Calculated properties

Q: What does r2SCAN+rVV10 give for Na3LaCe2S6 (C2/m)?
A: The density of states effective mass for electrons is 1.6 m₀, the Nc at room temperature is 5.1e+19 per cm³, the ΔE to next CB (same spin) is 0.05 eV, the exchange splitting between the conduction band minima of the two spin channels is 0.13 eV, the effective mass of a hole (m*h) is 44 m₀ and the hole DOS effective mass is 14 m₀.

Q: What does r2SCAN give for ordered Cd0.125Zn0.875Se (F-43m)?
A: The density of states effective mass for electrons is 0.13 m₀, the Nc at room temperature is 1.1e+18 per cm³, the energy difference between the first and second conduction bands is 1.18 eV, the effective mass of a hole (m*h) is 0.71 m₀, the hole DOS effective mass is 2.2 m₀ and the 300 K effective density of valence-band states NV is 8e+19 per cm³.

Task: estimate the r2SCAN+rVV10 result for Cl6 Ga1 Li1 Zr1 (P-31c).
Answer: density of states effective mass for electrons 3.0 m₀, Nc at room temperature 1.3e+20 per cm³, energy difference between the first and second conduction bands 0.11 eV, effective mass of a hole (m*h) 0.81 m₀, hole DOS effective mass 0.78 m₀ and 300 K effective density of valence-band states NV 1.7e+19 per cm³

Q: What does r2SCAN give for CsK2NpO5 (Immm)?
A: The density of states effective mass for electrons is 36 m₀, the Nc at room temperature is 5.4e+21 per cm³, the energy difference between the first and second conduction bands is 0.64 eV, the effective mass of a hole (m*h) is 4.0 m₀, the hole DOS effective mass is 5.0 m₀ and the 300 K effective density of valence-band states NV is 2.8e+20 per cm³.

Task: estimate the r2SCAN result for Cu1 F8 Na5 (Cmmm).
Answer: density of states effective mass for electrons 12 m₀, Nc at room temperature 1e+21 per cm³, ΔE to next CB (same spin) 0.11 eV, exchange splitting between the conduction band minima of the two spin channels 4.81 eV, hole DOS effective mass 15 m₀ and 300 K effective density of valence-band states NV 1.4e+21 per cm³

Q: What does r2SCAN+rVV10 give for Cd1 Cl9 Cs3 Hg2 (P-3m1)?
A: The density of states effective mass for electrons is 0.20 m₀, the Nc at room temperature is 2.2e+18 per cm³, the energy difference between the first and second conduction bands is 3.23 eV, the effective mass of a hole (m*h) is 0.64 m₀, the hole DOS effective mass is 4.0 m₀ and the 300 K effective density of valence-band states NV is 2e+20 per cm³.

Task: estimate the r2SCAN result for ordered AgIn0.5Ga0.5S2 (I-4).
Answer: density of states effective mass for electrons 0.16 m₀, Nc at room temperature 1.7e+18 per cm³, energy difference between the first and second conduction bands 1.94 eV, effective mass of a hole (m*h) 1.0 m₀, hole DOS effective mass 1.3 m₀ and 300 K effective density of valence-band states NV 3.7e+19 per cm³

Q: What does r2SCAN+rVV10 give for C4H12AgNS5 (Cc)?
A: The density of states effective mass for electrons is 5.1 m₀, the Nc at room temperature is 2.9e+20 per cm³, the energy difference between the first and second conduction bands is 0.03 eV, the effective mass of a hole (m*h) is 2.3 m₀, the hole DOS effective mass is 6.3 m₀ and the 300 K effective density of valence-band states NV is 3.9e+20 per cm³.